Simulation summary

## orthorhombic Ti11PdP8 in Pbam
r2SCAN meta-GGA results
number of 3d electrons per titanium atom in filled states: 3.0
barycentre of the filled part of the Ti 3d band referenced to the Fermi energy: -2.21 eV
number of 4d electrons per palladium atom in filled states: 9.2
barycentre of the filled part of the Pd 4d band referenced to the Fermi energy: -4.01 eV
number of 3p electrons per phosphorus atom in filled states: 3.9
barycentre of the filled part of the P 3p band referenced to the Fermi energy: -4.12 eV

## monoclinic Ba5Co5O13Cl in C2/m
r²SCAN+U results
number of 5p electrons per barium atom in filled states: 5.9
occupied Ba 5p band center relative to the valence band maximum: -11.48 eV
number of 3d electrons per cobalt atom in filled states: 7.0
occupied Co 3d band center relative to the valence band maximum: -3.99 eV
number of 3p electrons per chlorine atom in filled states: 5.8
occupied Cl 3p band center relative to the valence band maximum: -3.10 eV

## monoclinic Ag4Zn2Ga5 in C2/m
r2SCAN meta-GGA results
number of 4p electrons per gallium atom in filled states: 2.3
barycentre of the filled part of the Ga 4p band referenced to the Fermi energy: -4.07 eV

## Mo3Al4Si2 in C2
r2SCAN meta-GGA results
number of 4d electrons per molybdenum atom in filled states: 5.6
barycentre of the filled part of the Mo 4d band referenced to the Fermi energy: -2.31 eV
number of 3p electrons per aluminum atom in filled states: 2.1
barycentre of the filled part of the Al 3p band referenced to the Fermi energy: -3.73 eV
number of 3p electrons per silicon atom in filled states: 2.7
barycentre of the filled part of the Si 3p band referenced to the Fermi energy: -3.93 eV

## C21H17AsO in P21
r²SCAN+rVV10 results
number of 2p electrons per carbon atom in filled states: 2.8
occupied C 2p band center relative to the valence band maximum: -4.99 eV
number of 1s electrons per hydrogen atom in filled states: 0.7
occupied H 1s band center relative to the valence band maximum: -6.10 eV
number of 4s electrons per arsenic atom in filled states: 1.5
occupied As 4s band center relative to the valence band maximum: -9.20 eV

## rhombohedral NaBa3TaS6 in R-3c
r²SCAN+rVV10 results
number of 5p electrons per barium atom in filled states: 6.0
occupied Ba 5p band center relative to the valence band maximum: -11.86 eV
number of 5d electrons per tantalum atom in filled states: 3.5
number of 3p electrons per sulfur atom in filled states: 5.1
occupied S 3p band center relative to the valence band maximum: -1.70 eV

## Y2ZnGa2 in C2/m
r2SCAN meta-GGA results
number of 4p electrons per gallium atom in filled states: 2.7
barycentre of the filled part of the Ga 4p band referenced to the Fermi energy: -2.12 eV

## orthorhombic Y2NiZnSi2 in Pmm2
r2SCAN meta-GGA results
number of 4d electrons per yttrium atom in filled states: 2.1
barycentre of the filled part of the Y 4d band referenced to the Fermi energy: -2.26 eV
number of 3d electrons per nickel atom in filled states: 8.9
barycentre of the filled part of the Ni 3d band referenced to the Fermi energy: -1.99 eV
number of 3d electrons per zinc atom in filled states: 9.9
barycentre of the filled part of the Zn 3d band referenced to the Fermi energy: -7.53 eV

## tetragonal Ra3CaF8 in I4/mmm
r2SCAN meta-GGA results
number of 2p electrons per fluorine atom in filled states: 5.8
occupied F 2p band center relative to the valence band maximum: -0.85 eV

## La2Ag4InAl3 in P-4m2
r2SCAN meta-GGA results
number of 5s electrons per indium atom in filled states: 1.2
barycentre of the filled part of the In 5s band referenced to the Fermi energy: -5.77 eV
number of 5p electrons per indium atom in filled states: 2.3
barycentre of the filled part of the In 5p band referenced to the Fermi energy: -2.61 eV
number of 3p electrons per aluminum atom in filled states: 2.4
barycentre of the filled part of the Al 3p band referenced to the Fermi energy: -2.25 eV

## Rb5ThF9 in Cmc21
r2SCAN meta-GGA results
number of 2p electrons per fluorine atom in filled states: 5.7
occupied F 2p band center relative to the valence band maximum: -1.19 eV

## monoclinic Ca2PdSb2 in C2/m
r²SCAN+rVV10 results
number of 4d electrons per palladium atom in filled states: 9.5
barycentre of the filled part of the Pd 4d band referenced to the Fermi energy: -3.29 eV
number of 5s electrons per antimony atom in filled states: 1.7
barycentre of the filled part of the Sb 5s band referenced to the Fermi energy: -9.68 eV
number of 5p electrons per antimony atom in filled states: 4.2
barycentre of the filled part of the Sb 5p band referenced to the Fermi energy: -2.88 eV

## trigonal CeSnCl6 in P-31c
r²SCAN+rVV10 results
number of 3p electrons per chlorine atom in filled states: 5.3
occupied Cl 3p band center relative to the valence band maximum: -2.66 eV

## tetragonal HfIrPdZn in I-4m2
r2SCAN meta-GGA results
number of 3d electrons per zinc atom in filled states: 9.9
barycentre of the filled part of the Zn 3d band referenced to the Fermi energy: -7.48 eV

## cubic La6Mg22Al in Fm-3m
r2SCAN meta-GGA results
number of 5d electrons per lanthanum atom in filled states: 2.8
barycentre of the filled part of the La 5d band referenced to the Fermi energy: -1.08 eV
number of 4f electrons per lanthanum atom in filled states: 0.1
barycentre of the filled part of the La 4f band referenced to the Fermi energy: -0.73 eV
number of 3p electrons per aluminum atom in filled states: 3.4
barycentre of the filled part of the Al 3p band referenced to the Fermi energy: -2.32 eV

## MoCr8 in I4/mmm
r2SCAN meta-GGA results
number of 4d electrons per molybdenum atom in filled states: 5.3
barycentre of the filled part of the Mo 4d band referenced to the Fermi energy: -2.88 eV
number of 3d electrons per chromium atom in filled states: 5.0
barycentre of the filled part of the Cr 3d band referenced to the Fermi energy: -2.49 eV

## monoclinic C6H6AgNO4 in P21/c
r²SCAN+rVV10 results
number of 2p electrons per nitrogen atom in filled states: 2.1
occupied N 2p band center relative to the valence band maximum: -7.12 eV
number of 1s electrons per hydrogen atom in filled states: 0.5
occupied H 1s band center relative to the valence band maximum: -6.60 eV

## triclinic C2H5KN3O4PS in P-1
r²SCAN+rVV10 results
number of 3p electrons per sulfur atom in filled states: 4.7
occupied S 3p band center relative to the valence band maximum: -0.95 eV

## tetragonal V7Os in I4/mmm
r2SCAN meta-GGA results
number of 3d electrons per vanadium atom in filled states: 4.0
barycentre of the filled part of the V 3d band referenced to the Fermi energy: -1.47 eV
number of 5d electrons per osmium atom in filled states: 7.0
barycentre of the filled part of the Os 5d band referenced to the Fermi energy: -3.27 eV

## monoclinic La4IrPtSe2 in P2/m
r²SCAN+rVV10 results
number of 5d electrons per lanthanum atom in filled states: 2.0
barycentre of the filled part of the La 5d band referenced to the Fermi energy: -2.90 eV
number of 4f electrons per lanthanum atom in filled states: 0.2
barycentre of the filled part of the La 4f band referenced to the Fermi energy: -2.45 eV
number of 5d electrons per iridium atom in filled states: 8.1
barycentre of the filled part of the Ir 5d band referenced to the Fermi energy: -2.52 eV

## Nb4AuC2 in Cmcm
r2SCAN meta-GGA results
number of 4d electrons per niobium atom in filled states: 4.1
barycentre of the filled part of the Nb 4d band referenced to the Fermi energy: -3.11 eV
number of 5d electrons per gold atom in filled states: 9.4
barycentre of the filled part of the Au 5d band referenced to the Fermi energy: -5.61 eV
number of 2p electrons per carbon atom in filled states: 3.2
barycentre of the filled part of the C 2p band referenced to the Fermi energy: -4.30 eV

## tetragonal ordered Ta2.5Nb0.5Sn in P-4m2
r2SCAN meta-GGA results
number of 5p electrons per tin atom in filled states: 3.0
barycentre of the filled part of the Sn 5p band referenced to the Fermi energy: -3.51 eV

## BaSrGa2Ge2 in P63/mmc
r2SCAN meta-GGA results
number of 5p electrons per barium atom in filled states: 5.9
barycentre of the filled part of the Ba 5p band referenced to the Fermi energy: -13.77 eV
number of 4s electrons per gallium atom in filled states: 1.2
barycentre of the filled part of the Ga 4s band referenced to the Fermi energy: -6.76 eV
number of 4p electrons per gallium atom in filled states: 2.5
barycentre of the filled part of the Ga 4p band referenced to the Fermi energy: -3.11 eV

## C7H4AgNO2S2 in P21/c
r²SCAN+rVV10 results
number of 4d electrons per silver atom in filled states: 9.8
occupied Ag 4d band center relative to the valence band maximum: -2.80 eV
number of 2p electrons per carbon atom in filled states: 2.7
occupied C 2p band center relative to the valence band maximum: -5.50 eV
number of 2p electrons per oxygen atom in filled states: 4.7
occupied O 2p band center relative to the valence band maximum: -4.30 eV